r2SCAN predicts that LaAg4Sn (space group F-43m) has a free-carrier plasma energy without interband screening of 4.10 eV, a lowest plasmon frequency of 9.67 eV, a plasmonic FOM (−Re ε/Im ε) at 633 nm of 0.41, an opaque-surface solar absorptance α_sol of 36 %, a T_lum (film thickness 10 nm) of 17 % and an average interband ε₂ between 800 and 2500 nm of 28. r2SCAN+U gives Ba3CrO5 (space group I4/mcm) a dω_max/dP of 4.7 cm-1/GPa, a Grüneisen constant of the highest-frequency vibration of 0.48, a minimum phonon Gruneisen parameter with a low-frequency cutoff of 50 cm-1 of 0.0 and a bulk modulus of 77 GPa. r2SCAN gives RaOsO3 (space group P6_3/mmc) a formation enthalpy of -1.87 eV atom⁻¹. r2SCAN predicts that ordered Zr0.5Ti0.5Cu (space group P4/mmm) has a net magnetization of 0.42 μB per atom. HSE06 predicts that C9H11IO3 (space group P-1) has a calculated min. direct gap of 5.17 eV, a calculated band-gap energy (incl. SOC) of 4.94 eV and a calculated smallest direct gap including spin–orbit coupling (SOC) of 5.04 eV. r2SCAN gives SrPtCu2 (space group R3m) a formation enthalpy of -0.39 eV atom⁻¹. r2SCAN gives Ba2YInS5 (space group Cmc21) a powder d_eff of 5.86 pm/V, a maximum second-order NLO coefficient d for co-polarized fundamental and SH waves of 10.3 pm/V and a Miller δ of 0.072 pm/V. r2SCAN, against HSE06's band edges gives an interstitial H atom (H_{i}) in CuAlSi2As4 (space group I-4) a donor ionisation energy (EC − ED) of 0.75 eV, an acceptor transition level relative to the valence band maximum of 0.66 eV, a depth of the defect's deepest level from the nearer band edge of 0.66 eV and a formation energy of H_i⁺ at the VBM of 1.21 eV. r2SCAN+rVV10 predicts that a Fe(110) contact to 1L PtSe2 has an unrelaxed work of separation W_sep of 1.822 J/m², a vertical distance between the monolayer and the surface of 2.16 angstrom, a contact work function of 4.908 eV and an E_vac(with sheet) − E_vac(without sheet) of 0.112 eV. GW (G₀W₀@HSE06) predicts that osmium tetraoxide (space group I-42m) has a calculated Eg of 6.96 eV. r2SCAN gives YPd2Au8 (space group C2/m) a formation enthalpy of -0.32 eV atom⁻¹. r2SCAN gives YHf2B6 (space group P6/mmm) an average interband ε₂ between 800 and 2500 nm of 7.0. r2SCAN+rVV10 gives CuAlO2(01-12) (R-3m) on top of BaMgF4(010) (Cmc2_1) an interfacial work of separation of 0.92 J/m², a shortest interatomic distance across the interface of 1.94 angstrom and an interfacial dipole of 1.41 eV. r2SCAN predicts that CaHfSiO5 (space group C2/c) has a formation enthalpy of -3.47 eV atom⁻¹. LDA predicts that Fe2Ni3Au (space group P4/mmm) (on the lattice of Fe2Ni3Cu) has a net magnetization of 1.07 μB per atom. r2SCAN+U and HSE06 predicts that CaCrTi(PO4)3 (space group R3c) has a largest longitudinal piezoelectric stress constant of 0.16 C/m², a largest longitudinal piezoelectric charge coefficient of 0.8 pC/N, a maximum shear piezoelectric charge constant of 1.5 pC/N, a magnitude of dh of 0.9 pC/N, a maximum g33 over all directions of 9.1 mV m/N and a maximum piezoelectric coupling k² for the thickness mode of 0.1 %. r2SCAN+rVV10 gives KCeAgSe3 (space group P2_1/m) a volume of 28.4 Å3/atom. r2SCAN gives Au4In2Si (space group P2_1/m) a mean Au Bader volume of 23.5 Å³, a mean In Bader volume of 19.4 Å³ and a mean Si Bader volume of 12.3 Å³. r2SCAN gives La2Rh3Ir3B4 (space group P2/m) a C46 of 1.5 GPa. r2SCAN predicts that GdCuAl4Ge2 (space group R-3m) has a formation enthalpy of -0.41 eV atom⁻¹. PBEsol gives Sc3In3GaN7 (space group R3m) (+1% biaxial strain parallel to (0001)) (remark: without LO-TO splitting) a highest optical phonon frequency at Γ of 621 cm^-1. r2SCAN gives Ga2S2Se (space group I4_1md) a calculated max. energy gap near EF of 2.920 eV and a calculated gap between the highest occupied and lowest unoccupied levels of 2.920 eV. r2SCAN gives LaPd7 (space group Fm-3m) an imaginary dielectric function ε2 (interband only) at 0.5 eV of 103, an imaginary dielectric function ε2 (interband only) at 0.75 eV of 66, an imaginary dielectric function ε2 (interband only) at 1 eV of 42, an imaginary dielectric function ε2 (interband only) at 1.25 eV of 22, an imaginary dielectric function ε2 (interband only) at 1.5 eV of 18 and an imaginary dielectric function ε2 (interband only) at 2 eV of 12. r2SCAN gives ErNiSi2 (space group Cmcm) a perceptual lightness L* of 75, a CIELAB a* of -2, a color parameter b* of 3 and a CIELAB chroma of 4. r2SCAN gives Ca5Ta4O15 (space group P-3c1) (T = 600 K) a lattice contribution to the thermal conductivity parallel to a of 2.2 W/(m·K), a lattice thermal conductivity along [010] of 2.2 W/(m·K) and a lattice thermal conductivity along the c axis of 1.9 W/(m·K). r2SCAN predicts that BaLa3SbSi3O13 (space group P2_1) has a formation enthalpy of -3.21 eV atom⁻¹. r2SCAN with HSE06 band edges gives a vacancy on the Ge sublattice (V_{Ge}) in LBGO (space group P3_1) (at the chemical potential limit most favorable to the defect) a defect formation energy at the valence band maximum (q = +2) of 1.95 eV, a defect formation energy at the valence band maximum (q = +1) of 3.32 eV, a defect formation energy at the valence band maximum (q = 0) of 5.25 eV, a defect formation energy at the valence band maximum (q = -1) of 7.54 eV, a defect formation energy at the valence band maximum (q = -2) of 9.85 eV and a defect formation energy at the valence band maximum (q = -3) of 12.66 eV. HSE06 gives MgSn2O5 (space group Cmcm) a calculated Eg of 3.67 eV. r2SCAN+rVV10 with HSE06 band edges gives AlGaN2(110) (Pmc2_1) [wurtzite (10-10)] grown on HfS2(0001) (P-3m1) a VBO (AlGaN2 − HfS2) of 0.32 eV and a CBO (AlGaN2 − HfS2) of 2.86 eV. r2SCAN gives lanthanum monogermanide (space group Cmcm) a La 5d partial density of states at the Fermi level per eV per La atom of 0.70, a La 4f partial density of states at the Fermi level per eV per La atom of 0.085, a Ge 4s partial density of states at the Fermi level per eV per Ge atom of 0.029 and a Ge 4p partial density of states at the Fermi level per eV per Ge atom of 0.22. r2SCAN+rVV10 predicts that SrN2O6(111) (Pa-3) on top of Zn2PN3(100) (Cmc2_1) has an interfacial work of separation of 0.330 J/m², a shortest interatomic distance across the interface of 2.16 angstrom and an interfacial dipole of -0.460 eV. r2SCAN+rVV10 with HSE06 band edges gives a SrRuO3(010) (Pnma) contact to BaTiO3(100) (P4mm) (remark: this method failed a lab check: a barrier's change between two metals on one substrate) a Schottky barrier Φn of 1.02 eV and a Schottky barrier Φp of 2.26 eV.